First-principles data

| crystal | space group | method | result |
|---|---|---|---|
| GeIn4STe6 | P-3m1 | rev-vdW-DF2 | unit cell volume (12 atoms) 351.1 Å³ |
| NiSn2 | Fm-3m | DFT-HSE06 | unit cell volume (12 atoms) 240.7 Å³ |
| Sn2GeSi | R3m | DFT-PBE | unit cell volume (hexagonal axes, 12 atoms) 352.9 Å³; volume per atom 29.41 Å³ |
| CaLaAlTiO6 | R3 | DFT-r2SCAN | unit cell volume (hexagonal axes, 30 atoms) 332.4 Å³; volume per atom 11.08 Å³ |